Formula	Space group	Case	experiment	Theory	Remark	Result
KPbNiF6	No. 149	-	-	r2SCAN+U	-	electron effective mass m* 3.10 m_e
Cd5HgSSe5	No. 146	-	-	Stillinger-Weber (force field)	-	polycrystalline shear modulus in the Voigt-Reuss-Hill approximation 30.35 GPa; polycrystalline Young's modulus (Hill) 76.76 GPa; elastic modulus C11 96.65 GPa; elastic modulus C12 35.36 GPa; elastic modulus C13 31.12 GPa; elastic modulus C33 100.9 GPa
SiGe7	P-4m2	-1% uniaxial strain along [110]	-	DFT (PBEsol)	-	strain-induced change in total energy 0.679 meV per atom; uniaxial stress (tension positive) -0.963 GPa
SnTaNbO6	No. 8	-	-	HSE06 hybrid DFT	-	calculated direct band gap 3.61 eV; calculated E_g^SOC 3.10 eV
(112) LaNiCuSi2 surface	No. 129	top layer Ni, then Si	-	r2SCAN meta-GGA	-	average surface stress (f_xx + f_yy)/2 (positive in tension) 0.5 N/m
Pd3Co2In2	C2/m	-	-	PBEsol+SOC	-	magnetization M 0.45 Bohr magnetons per atom
SrAl2C2	P-3m1	-1% biaxial strain in the (0001) plane	-	DFT (PBEsol)	-	lowest ω_opt(Γ) (< 0 if imaginary) 143.1 cm-1; average κ_L at 300 K 21.21 W/(m K); κ_L perpendicular to c at 300 K 24.99 W/(m K); κ_L,c(300 K) 13.65 W/(m K); average lattice thermal conductivity of the isotopically pure crystal at 300 K 21.37 W/(m K)
Sc3FeSn	No. 221	-	-	PET-OMat-S (machine-learned potential)	-	polycrystalline shear modulus in the Voigt-Reuss-Hill approximation 28.45 GPa; polycrystalline Young's modulus (Hill) 74.53 GPa; VRH Poisson's ratio 0.310; polycrystalline longitudinal elastic wave velocity v_l 4.702 km/s; shear sound speed (polycrystalline) 2.469 km/s; Debye characteristic temperature from elastic data 293.3 K
Sc6AsS5	No. 12	-	-	r2SCAN meta-GGA	-	lattice parameter a 6.437 Å; lattice parameter b 11.14 Å; unit cell dimension c 6.441 Å; angle β between the conventional lattice vectors a and c 109.5 °
CaCdIn4Se4S4	No. 216	-	-	r2SCAN+rVV10	-	calculated E_gap 1.25 eV
manganese disulfide	No. 12	-	-	r2SCAN+rVV10	-	intralayer electron effective mass 0.81 m_e; m_e* (DOS) 4.2 m_e; conduction-band effective DOS at 300 K 2.2e+20 per cm³; ΔE to next CB (same spin) 0.09 eV; effective mass of a hole (m*_h) 0.56 m_e; m_h* (∥ layers) 0.39 m_e
γ′-tetrairon nitride	-	-	ordered moment = 3 μB (for Fe, corner site, approximate)	LAK	-	spin magnetic moment μ_S on the iron atom 3.15 μB
Cs2Al2O(PO4)2	No. 2	-	-	r2SCAN meta-GGA	-	nearest-neighbour bond length d(P–O) 1.49 Å; nearest-neighbour bond length d(Al–O) 1.69 Å; nearest-neighbour bond length d(Cs–O) 2.99 Å
Ba3GeS5	No. 62	n-type carriers	-	r2SCAN with spin–orbit coupling	-	thermoelectric power (TEP) at 900 K with doping of 1e+18 per cubic centimetre -679 μV K⁻¹; thermoelectric power (TEP) at 900 K with doping of 1e+19 per cubic centimetre -481 μV K⁻¹; thermoelectric power (TEP) at 900 K with doping of 1e+20 per cubic centimetre -285 μV K⁻¹; thermoelectric power (TEP) at 900 K with doping of 1e+21 per cubic centimetre -101 μV K⁻¹
scandium disilicide	No. 63	-	-	r2SCAN meta-GGA	metallic, and in good metals electrons carry most of the heat	electronic thermal conductivity from the Wiedemann–Franz law at 300 K 43 W/(m K); Pugh's ductility index (B/G) 1.26; speed of sound (longitudinal) 7.61 km/s; speed of sound (transverse waves) 4.73 km/s; average acoustic velocity 5.21 km/s; T_Debye 605 K; theoretical minimum κ_L 1.4 W/(m K)
Li4Mn3Sb(PO4)4	No. 1	-	-	r2SCAN+U shifted to the HSE06 gap	-	long-wavelength index of refraction 1.75; clamped-ion dielectric permittivity ε(∞) 3.06; refractive index n (λ = 589 nm) 1.78; birefringence in the long-wavelength limit 0.038; Δn at 589 nm 0.051; photon energy hν at the 1 per micron onset of direct absorption 3.42 eV
SrGe5Br12	No. 12	-	-	r2SCAN+rVV10	-	formation energy relative to the convex hull 31 meV per atom; energy of cohesion 3.07 eV atom⁻¹; density ρ 4.29 g/cc
MnZr3Se6	No. 148	-	-	r2SCAN meta-GGA	-	magnetization M 0.00 Bohr magnetons per atom
SrLaNi8B2	No. 191	-	-	r2SCAN meta-GGA	-	E_form -0.30 eV atom⁻¹
lithium indium diselenide	No. 166	-	-	CAM-B3LYP	-	volume 21.6 A^3/atom
tetragonal thallium monoselenide	No. 140	-	band gap = 0.74 eV (298 K)	B3LYP	-	calculated E_gap 1.60 eV
TlBiSnCl6	No. 102	-	-	r2SCAN+rVV10	-	nearest-neighbour bond length d(Bi–Cl) 2.70 Å; nearest-neighbour bond length d(Sn–Cl) 2.78 Å; nearest-neighbour bond length d(Tl–Cl) 3.10 Å
Y2HfSi2	No. 127	-	-	r2SCAN meta-GGA	-	Re ε_r at 633 nm wavelength 5.9; imaginary part of the relative permittivity at 633 nm 14
BaCuGa2	No. 63	-	-	SOGGA	-	E_form -0.37 eV atom⁻¹